Simulation summary

Eu3 I8 Pb1 (P3m1) / r2SCAN+rVV10 / electric field gradient Vzz at Pb 2.38 ×10²¹ V/m² / EFG asymmetry parameter η at the Pb site 0.00
Al1 Ir4 Sn3 Y2 (P-4m2) / r2SCAN / electric field gradient Vzz at Y 3.15 ×10²¹ V/m² / EFG asymmetry parameter η at the Y site 0.27 / electric field gradient Vzz at Al -0.79 ×10²¹ V/m² / EFG asymmetry parameter η at the Al site 0.00 / Al quadrupolar coupling constant CQ (absolute value) 2.79 MHz / highest Al NQR frequency 0.836 MHz
In1 Ru1 Y2 (P4/mmm) / r2SCAN / electric field gradient Vzz at In -2.97 ×10²¹ V/m² / EFG asymmetry parameter η at the In site 0.00 / In quadrupolar coupling constant CQ (absolute value) 55.4 MHz / highest In NQR frequency 9.24 MHz
B1 Be2 F2 Fr1 O3 (R32) / r2SCAN / electric field gradient Vzz at B 2.60 ×10²¹ V/m² / EFG asymmetry parameter η at the B site 0.00 / B quadrupolar coupling constant CQ (absolute value) 2.55 MHz / highest B NQR frequency 1.27 MHz / electric field gradient Vzz at O 6.10 ×10²¹ V/m² / EFG asymmetry parameter η at the O site 0.57
Ag1 Au3 Sc1 (Cm) / r2SCAN / electric field gradient Vzz at Sc 1.17 ×10²¹ V/m² / EFG asymmetry parameter η at the Sc site 0.86 / Sc quadrupolar coupling constant CQ (absolute value) 6.21 MHz / highest Sc NQR frequency 1.22 MHz / electric field gradient Vzz at Ag -3.58 ×10²¹ V/m² / EFG asymmetry parameter η at the Ag site 0.71
Be8 Os3 Ta1 (P3m1) / r2SCAN / electric field gradient Vzz at Ta -6.58 ×10²¹ V/m² / EFG asymmetry parameter η at the Ta site 0.00 / Ta quadrupolar coupling constant CQ (absolute value) 504 MHz / highest Ta NQR frequency 108 MHz
Ca1 Pt2 Y1 (Pmn21) / r2SCAN / electric field gradient Vzz at Ca -1.31 ×10²¹ V/m² / EFG asymmetry parameter η at the Ca site 0.29 / Ca quadrupolar coupling constant CQ (absolute value) 1.29 MHz / highest Ca NQR frequency 0.274 MHz / electric field gradient Vzz at Y 3.87 ×10²¹ V/m² / EFG asymmetry parameter η at the Y site 0.75
Ge5 La8 Pd1 (I-4) / r2SCAN / electric field gradient Vzz at Pd -20.5 ×10²¹ V/m² / EFG asymmetry parameter η at the Pd site 0.00 / Pd quadrupolar coupling constant CQ (absolute value) 328 MHz / highest Pd NQR frequency 98.3 MHz